r2SCAN run on In6Ga (C2/m) finished: interband ε2 (0.5 eV) = 127, interband ε2 (0.75 eV) = 47, interband ε2 (1 eV) = 31, interband ε2 (1.25 eV) = 27, interband ε2 (1.5 eV) = 27, interband ε2 (2 eV) = 19
r2SCAN run on Ti4MoCo3 (P4/mmm) finished: mean interband ε2 from 800 to 2500 nm = 34
r²SCAN+rVV10 run on CsLi2SbS4 (I-42m) finished: electron mass (in the ab plane) = 0.84 m_e, electron mass (along c) = 0.66 m_e
r²SCAN+rVV10 with HSE06 band edges run on BaGa2As2 (P21/c), interstitial H, in the growth that favours it most finished: formation energy with Fermi level in mid gap = 1.48 eV
r2SCAN run on YCo3ZnB (P6/mmm) finished: unscreened plasma energy of free electrons = 3.62 eV, least unscreened plasma energy over polarisations = 3.32 eV, lowest plasmon = 14.10 eV, plasmonic quality −ε1/ε2 at 633 nm = 0.17, sunlight absorbed by an opaque piece = 42 %, daylight through a 10 nm film = 28 %
r²SCAN+rVV10 with HSE06 band edges run on F-43m NbRuSb(110) on Fm-3m ZrO2(110) finished: valence offset (film less substrate) = 3.30 eV, conduction offset (film less substrate) = -0.70 eV
r2SCAN run on CaNiSnN2 (C2/m) finished: magnetic moment = 0.00 μB per atom
HSE06 run on TlNbOI4 (C2) finished: calculated band gap = 0.99 eV
r2SCAN run on Cu4Ag3 (I4/mmm) finished: resistivity times mean free path along worst axis = 9.54 ×10⁻¹⁶ Ω m²
HSE06 run on amorphous LaAlO3, nitrogen at an interstitial site (N_i), ⟨…⟩ over sites (remark: this method missed its lab check; a learned potential made the glass) finished: vertical level above valence band (charge 0 to +1) = 0.51 eV, vertical level below conduction band (charge 0 to +1) = 4.76 eV, vertical level above valence band (charge 0 to -1) = 4.50 eV, vertical level below conduction band (charge 0 to -1) = 0.76 eV, vertical level above valence band (charge -1 to 0) = 0.76 eV, vertical level below conduction band (charge -1 to 0) = 4.51 eV
PBEsol run on Al2GaPAs2 (Imm2), applied [100]–[001] shear of +6.75% finished: calculated smallest direct gap = 1.286 eV
r2SCAN run on Hf4Ni3P8 (P-4m2) finished: bulk modulus = 162 GPa